Simulation summary

Formula	Symmetry	Theory	Remark	Total magnetic moment [μB/formula unit]
NbSb4V	#8	r²SCAN	-	0.00
O8SrV3	#11	PBE+U	another spin order may be lower	1.00
C2Mn6PtRu	#123	WC	doubtful; another spin order may be lower	7.85
Cr2Gd4MgMnO12	#2	r2SCAN+U	the magnetic order is undecided	25.0
Cs2TaSbO6	Imma	r²SCAN	-	0.00
As3GaInTi	#156	WC	another spin order may be lower	0.95
InNbS2	#187	r²SCAN	-	0.00
NaPt6TlB2	P6/mmm	r²SCAN	-	0.00
Mg2TeI2	R-3m	HSE06+D3	-	0.00
MnSiSm	#129	r²SCAN	4f moments left out	0.00
Co2Mn2N	#65	GGA-PBE	another spin order may be lower	7.03
HfMn3Fe3Si4Ge2	P1	r²SCAN	not the ground state	11.35